Calculated properties

[r2SCAN] monoclinic Ca3Ag4Zn4 (space group C2/m): calcium 3d density of states at the Fermi energy per eV per calcium atom = 0.51, silver 4d density of states at the Fermi energy per eV per silver atom = 0.032, zinc 3d density of states at the Fermi energy per eV per zinc atom = 0.005
[r2SCAN] hexagonal LaYMg14 (space group P-6m2): L* = 90, a* value = 0.00, b* (CIELAB color) = 3, C* value in CIELAB color space = 3
[r²SCAN+rVV10] triclinic C6H6CdN4O4 (space group P-1): energy above the convex hull = 327 meV atom⁻¹, E_coh = 4.70 eV per atom, mass density = 2.34 g/cm^3
[r2SCAN] orthorhombic BaSr2Ca10 (space group Fmmm) (remark: metallic, and in good metals electrons carry most of the heat): bulk modulus divided by modulus of rigidity = 2.00, longitudinal wave velocity = 3.59 km s⁻¹, shear-wave speed cs = 1.97 km s⁻¹, average acoustic velocity = 2.19 km s⁻¹, Debye temperature θD = 178 K, κph,min = 0.31 W/(m K)
[r2SCAN] orthorhombic RuSb (space group Pnma): density of states at the Fermi energy including spin-orbit interaction = 0.94 per eV per atom
[LDA] hexagonal Ru7Co3 (space group P-6m2), manganese at the cobalt position (Mn(Co)) (site 1 of 2), 16.7% Mn doping (remark: doubtful): M_tot per cell = 4.857 μB
[r²SCAN+rVV10] tetragonal Ba2Ca2Bi2O (001) (space group I4/mmm), Ba termination above Bi: Ba surface-atom displacement along the outward normal, referenced to the slab center = -0.07 Å
[r2SCAN] monoclinic ordered PrMn2Ge0.25Si0.75C (space group Pm): bulk modulus K = 98 GPa
[r2SCAN] Ti3NbSn2C2 (space group P3m1): Vzz(Nb) = 2.59 ×10²¹ V/m², EFG asymmetry parameter η at the Nb site = 0.00, magnitude of the Nb quadrupole coupling constant = 20.0 MHz, highest-frequency Nb NQR line = 3.33 MHz
[r2SCAN] CaBi2RhO6 (space group P21/c): bulk modulus K = 76 GPa
[r2SCAN] orthorhombic MgCdO2 (space group Pmmn): position of the strongest infrared absorption band = 385 1/cm, integrated intensity of the strongest infrared absorption band = 532 km/mol, summed IR intensity ΣI_IR = 2524 km/mol, frequency of the highest polar LO mode = 623 1/cm
[r²SCAN+rVV10] monoclinic Cs2Au2UTe4 (space group C2/m): calculated band gap = 0.00 eV
[r²SCAN+rVV10] orthorhombic LiGeSi2As3 (space group Pnma): formation energy = -0.22 eV per atom
[r²SCAN + SOC] SrYAgSe3 (space group Cmcm), holes: peak thermoelectric power factor per relaxation time at 300 K = 5.4 ×10¹⁰ W/(m K² s), peak thermoelectric power factor per relaxation time at 600 K = 16 ×10¹⁰ W/(m K² s), peak thermoelectric power factor per relaxation time at 900 K = 27 ×10¹⁰ W/(m K² s)
[r2SCAN] tetragonal Pd2Ag2Al (space group I4/mmm): magnetization M = 0.00 μ_B/atom
[PBEsol] rhombohedral CsMg2Cd2P3 (space group R-3m) (remark: doubtful): static dielectric constant κ = 16.7
[r²SCAN+rVV10] monoclinic ordered Ba0.5Sr0.5O2 (space group P21/m): mass density = 5.30 g/cm^3, formation energy ΔEcp relative to the most competing phases = 42 meV atom⁻¹, E_coh = 4.69 eV per atom
[r²SCAN+rVV10] rhombohedral chromium diselenide (space group R3m), calculated at 300 K: Λ_median of heat-carrying phonons = 92 nm, median vg of heat-carrying phonons = 2.6 km s⁻¹, median lifetime of the phonons responsible for heat conduction = 28 ps
[r2SCAN] orthorhombic CaYGa (space group Pnma): shear elastic modulus = 19.4 GPa, modulus of elasticity in tension = 48.4 GPa, Poisson's ratio = 0.25, mass density = 4.08 g/cm^3, bulk modulus −V(∂P/∂V) = 20.3 GPa, A^U = 8.2
[r²SCAN + SOC] monoclinic La4PdO7 (space group C2/m), free holes (remark: The undoped crystal's own electrons and holes change the coefficient by 10 μV/K or more up to 10¹⁸ per cm³ at 600 K and up to 10²⁰ at 900 K, and the second set's often at heavier doping and lower temperature too. Those values, of which some even have their sign reversed, hang on the gap, and on giving electrons and holes the same relaxation time. r2SCAN usually makes a gap too narrow. HSE06 gives these bands a gap of 2.17 eV): thermoelectric power at 600 K and a carrier density of 1e+18 cm⁻³ = 250 μV/K, thermoelectric power at 600 K and a carrier density of 1e+19 cm⁻³ = 534 μV/K, thermoelectric power at 600 K and a carrier density of 1e+20 cm⁻³ = 344 μV/K, thermoelectric power at 600 K and a carrier density of 1e+21 cm⁻³ = 144 μV/K
[WC] BaPdO3 (space group C2/m): calculated band gap = 1.32 eV
[r²SCAN+rVV10] In6I3BrCl2 (space group C2/m): calculated band gap = 1.08 eV
[WC] orthorhombic Ti2TaRu3 (space group Cmmm): DOS within ~0.2 eV of EF = 0.676 states/eV per atom
[r²SCAN+U] orthorhombic ZnNiCrO4 (space group Imma): mass density = 5.62 g/cm^3